Computed values

ZrTi$_{3}$S$_{6}$O$_{2}$ [Amm2] was studied in MACE-MPA-0+D3(BJ) (machine-learned potential), where its unit cell volume equals 415.2 Å³ and its number of formula units Z equals 2.

copper indium aluminum oxide (Cu$_{2}$InAlO$_{4}$) [P$\bar{3}$m1] was studied in r2SCAN+D3(BJ), where its cell volume (8 atoms) equals 92.97 Å³.